Simulation summary

Calculations on Cu2IrZn [#139] with LAK yield a volume of the conventional unit cell (8 atoms) of 106.9 Å³ and a volume per atom of 13.36 Å³.
With DFT-HSE06, we obtain for CuSSeY [#156] a volume of the conventional unit cell (Z = 1) of 88.60 Å³ and a volume per atom of 22.15 Å³.
With WC, we obtain for C2GeSi [#160] a volume of the conventional unit cell (hexagonal axes) of 141.1 Å³ and a number of atoms in the cell of 12.
With DFT (LDA), we obtain for Sn2Sr [#164] a volume of the conventional unit cell (Z = 1) of 92.41 Å³.
Calculations on Nb3O6Sr [#189] with DFT-r2SCAN yield a volume of the conventional unit cell of 141.3 Å³, a number of atoms in the cell of 10 and a volume per atom of 14.13 Å³.
Calculations on KCuAlF6 [Pnma] with DFT-r2SCAN yield a volume of the conventional unit cell (36 atoms) of 454.7 Å³.
Calculations on 1T-SnSe2 [P-3m1] with rev-vdW-DF2 yield a volume of the conventional unit cell (3 atoms) of 78.85 Å³ and a volume per atom of 26.28 Å³.
With SevenNet-l3i5 (machine-learned potential), we obtain for BrSb3Se4 [#12] a volume of the conventional unit cell of 954.4 Å³ and a number of atoms in the cell of 32.